When Fr₅HBr₄ (I4/mmm, No. 139) is calculated with r²SCAN+rVV10, the electron DOS effective mass is 0.65 m_e, the conduction band effective density of states Nc at room temperature is 1.3e+19 cm^-3, the energy distance from the lowest conduction band to the next is 0.50 eV, the hole eff. mass is 1.8 m_e, the valence band DOS mass is 3.3 m_e and the Nv at room temperature is 1.5e+20 cm^-3.

When Sr₂MgBr₆ (P2₁/c, No. 14) is calculated with r²SCAN+rVV10, the electron DOS effective mass is 0.31 m_e, the conduction band effective density of states Nc at room temperature is 4.3e+18 cm^-3, the energy distance from the lowest conduction band to the next is 0.75 eV, the hole eff. mass is 1.8 m_e, the valence band DOS mass is 2.1 m_e and the Nv at room temperature is 7.4e+19 cm^-3.

We ran r²SCAN+rVV10 on NaTl₂AgI₄ (P2/m, No. 10) and found that its electron DOS effective mass is 0.72 m_e, its conduction band effective density of states Nc at room temperature is 1.5e+19 cm^-3, its energy distance from the lowest conduction band to the next is 0.19 eV, its hole eff. mass is 0.83 m_e, its valence band DOS mass is 2.5 m_e and its Nv at room temperature is 9.7e+19 cm^-3.

When C₃₂H₂₆CuN₈O₁₀ (P-1, No. 2) is calculated with r²SCAN+rVV10, the electron DOS effective mass is 9.8 m_e, the conduction band effective density of states Nc at room temperature is 7.7e+20 cm^-3, the energy of the next same-spin conduction band above the lowest conduction band is 0.34 eV, the energy offset to the CBM of the other spin channel is 0.35 eV, the valence band DOS mass is 8.9 m_e and the Nv at room temperature is 6.7e+20 cm^-3.

We ran r2SCAN on Na4(O2)F6 (P-1) and found that its electron DOS effective mass is 9.2 m_e, its conduction band effective density of states Nc at room temperature is 7e+20 cm^-3, its energy distance from the lowest conduction band to the next is 0.52 eV, its hole eff. mass is 24 m_e, its valence band DOS mass is 17 m_e and its Nv at room temperature is 1.7e+21 cm^-3.

We ran r²SCAN+rVV10 on chlorofluoromethane (P2₁, No. 4) and found that its electron DOS effective mass is 4.3 m_e, its conduction band effective density of states Nc at room temperature is 2.3e+20 cm^-3, its energy distance from the lowest conduction band to the next is 0.43 eV, its hole eff. mass is 3.9 m_e, its valence band DOS mass is 12 m_e and its Nv at room temperature is 1e+21 cm^-3.

When YAgTeS (P2₁, No. 4) is calculated with r²SCAN+rVV10, the electron DOS effective mass is 0.83 m_e, the conduction band effective density of states Nc at room temperature is 1.9e+19 cm^-3, the energy distance from the lowest conduction band to the next is 0.09 eV, the hole eff. mass is 0.50 m_e, the valence band DOS mass is 0.51 m_e and the Nv at room temperature is 9.2e+18 cm^-3.

When ZrV(PO₄)₂ (C2/m, No. 12) is calculated with r²SCAN+U, the electron DOS effective mass is 3.8 m_e, the conduction band effective density of states Nc at room temperature is 1.9e+20 cm^-3, the energy of the next same-spin conduction band above the lowest conduction band is 0.29 eV, the hole eff. mass is 41 m_e, the valence band DOS mass is 21 m_e and the Nv at room temperature is 2.4e+21 cm^-3.

When YCrW2O8 (P2/c) is calculated with r²SCAN+U, the electron DOS effective mass is 1.4 m_e, the conduction band effective density of states Nc at room temperature is 4.4e+19 cm^-3, the energy of the next same-spin conduction band above the lowest conduction band is 0.27 eV, the energy offset to the CBM of the other spin channel is 1.01 eV, the hole eff. mass is 3.1 m_e and the valence band DOS mass is 3.5 m_e.

We ran r²SCAN+U on ZnCr2(SeO3)4 (Pc) and found that its electron DOS effective mass is 0.88 m_e, its conduction band effective density of states Nc at room temperature is 2.1e+19 cm^-3, its energy of the next same-spin conduction band above the lowest conduction band is 0.11 eV, its energy offset to the CBM of the other spin channel is 0.79 eV, its hole eff. mass is 7.1 m_e and its valence band DOS mass is 4.8 m_e.

We ran r²SCAN+U+rVV10 on lindbergite (MnC₂O₄·2H₂O) and found that its electron DOS effective mass is 2.9 m_e, its conduction band effective density of states Nc at room temperature is 1.3e+20 cm^-3, its energy of the next same-spin conduction band above the lowest conduction band is 0.07 eV, its hole eff. mass is 18 m_e, its valence band DOS mass is 13 m_e and its Nv at room temperature is 1.2e+21 cm^-3.

We ran r2SCAN on Ba₃CuPtO₆ (C2/c, No. 15) and found that its electron DOS effective mass is 11 m_e, its conduction band effective density of states Nc at room temperature is 9.5e+20 cm^-3, its energy of the next same-spin conduction band above the lowest conduction band is 1.27 eV, its hole eff. mass is 4.1 m_e, its valence band DOS mass is 8.6 m_e and its Nv at room temperature is 6.4e+20 cm^-3.

When NaLi₂YCl₆ (R3, No. 146) is calculated with r2SCAN, the electron DOS effective mass is 14 m_e, the conduction band effective density of states Nc at room temperature is 1.3e+21 cm^-3, the energy distance from the lowest conduction band to the next is 0.01 eV, the hole eff. mass is 6.8 m_e, the valence band DOS mass is 9.6 m_e and the Nv at room temperature is 7.4e+20 cm^-3.

When K₄PbPu₃O₁₂ (Im-3m, No. 229) is calculated with r2SCAN, the electron DOS effective mass is 6.2 m_e, the conduction band effective density of states Nc at room temperature is 3.9e+20 cm^-3, the energy of the next same-spin conduction band above the lowest conduction band is 0.00 eV, the energy offset to the CBM of the other spin channel is 1.11 eV, the hole eff. mass is 1.4 m_e and the valence band DOS mass is 1.2 m_e.

We ran r²SCAN+rVV10 on Fr₂NaScI₆ (Fm-3m, No. 225) and found that its electron DOS effective mass is 7.5 m_e, its conduction band effective density of states Nc at room temperature is 5.2e+20 cm^-3, its energy distance from the lowest conduction band to the next is 0.00 eV, its hole eff. mass is 1.2 m_e, its valence band DOS mass is 5.1 m_e and its Nv at room temperature is 2.9e+20 cm^-3.

We ran r²SCAN+rVV10 on C₂₀H₁₈F₄N₂NiO₆ (P-1, No. 2) and found that its electron DOS effective mass is 4.1 m_e, its conduction band effective density of states Nc at room temperature is 2.1e+20 cm^-3, its energy of the next same-spin conduction band above the lowest conduction band is 0.01 eV, its energy offset to the CBM of the other spin channel is 0.02 eV, its hole eff. mass is 44 m_e and its valence band DOS mass is 8.6 m_e.

When K₃Eu(BO₃)₂ (Pnnm, No. 58) is calculated with r2SCAN, the electron DOS effective mass is 4.6 m_e, the conduction band effective density of states Nc at room temperature is 2.5e+20 cm^-3, the energy of the next same-spin conduction band above the lowest conduction band is 0.00 eV, the energy offset to the CBM of the other spin channel is 3.29 eV, the hole eff. mass is 2.2 m_e and the valence band DOS mass is 2.2 m_e.

We ran r2SCAN on AuRh(SO₄)₂ (C2/m, No. 12) and found that its electron DOS effective mass is 4.3 m_e, its conduction band effective density of states Nc at room temperature is 2.2e+20 cm^-3, its energy distance from the lowest conduction band to the next is 0.45 eV, its hole eff. mass is 2.6 m_e, its valence band DOS mass is 6.1 m_e and its Nv at room temperature is 3.8e+20 cm^-3.

We ran r2SCAN on KCdClF₂ (P4/mmm, No. 123) and found that its electron DOS effective mass is 0.41 m_e, its conduction band effective density of states Nc at room temperature is 6.6e+18 cm^-3, its energy distance from the lowest conduction band to the next is 3.65 eV, its hole eff. mass is 1.0 m_e, its valence band DOS mass is 4.1 m_e and its Nv at room temperature is 2.1e+20 cm^-3.

When RbTbS₂ (R-3m, No. 166) is calculated with r²SCAN+rVV10, the electron DOS effective mass is 1.3 m_e, the conduction band effective density of states Nc at room temperature is 3.8e+19 cm^-3, the energy distance from the lowest conduction band to the next is 2.68 eV, the hole eff. mass is 0.86 m_e, the valence band DOS mass is 1.8 m_e and the Nv at room temperature is 5.8e+19 cm^-3.

We ran r2SCAN on LiLaMo2O8 (I-4) and found that its electron DOS effective mass is 6.4 m_e, its conduction band effective density of states Nc at room temperature is 4.1e+20 cm^-3, its energy distance from the lowest conduction band to the next is 0.10 eV, its hole eff. mass is 3.5 m_e, its valence band DOS mass is 7.8 m_e and its Nv at room temperature is 5.5e+20 cm^-3.

We ran r2SCAN on Na₂ZnGeO₄ (Pc, No. 7) and found that its electron DOS effective mass is 0.38 m_e, its conduction band effective density of states Nc at room temperature is 5.9e+18 cm^-3, its energy distance from the lowest conduction band to the next is 3.26 eV, its hole eff. mass is 7.8 m_e, its valence band DOS mass is 11 m_e and its Nv at room temperature is 9.2e+20 cm^-3.

When Ba₂Mn₂Bi₂O (P6₃/mmc, No. 194) is calculated with r²SCAN+rVV10, the electron DOS effective mass is 0.97 m_e, the conduction band effective density of states Nc at room temperature is 2.4e+19 cm^-3, the energy of the next same-spin conduction band above the lowest conduction band is 0.00 eV, the hole eff. mass is 0.68 m_e, the valence band DOS mass is 1.4 m_e and the Nv at room temperature is 4e+19 cm^-3.

When enargite-type copper thiophosphate is calculated with r2SCAN, the electron DOS effective mass is 1.9 m_e, the conduction band effective density of states Nc at room temperature is 6.6e+19 cm^-3, the energy distance from the lowest conduction band to the next is 0.00 eV, the hole eff. mass is 1.1 m_e, the valence band DOS mass is 1.4 m_e and the Nv at room temperature is 4.2e+19 cm^-3.